Simulation summary

When WGeAs (space group C2/m) is calculated with a learned potential, harmonic, at constant volume, without any electrons' part, on a structure that the potential relaxed and DFT didn't, the harmonic heat capacity at 298 K by a learned potential is 69.6 J/(mol K).
When orthorhombic Al2Ca3GeAs (space group #44) is calculated with a learned potential, harmonic, at constant volume, without any electrons' part, on a structure that the potential relaxed and DFT didn't, the harmonic heat capacity at 298 K by a learned potential is 163.1 J/(mol K).
When trigonal ZnCu2Ge2 (space group #156) is calculated with PET-MAD, harmonic, at constant volume, on a structure that the potential relaxed and DFT didn't, the harmonic heat capacity at 298 K by a learned potential is 117.5 J/(mol K).
When Ag2InGe (space group P21/m) is calculated with PET-MAD, harmonic, at constant volume, on a structure that the potential relaxed and DFT didn't, the harmonic heat capacity at 298 K by a learned potential is 96.4 J/(mol K).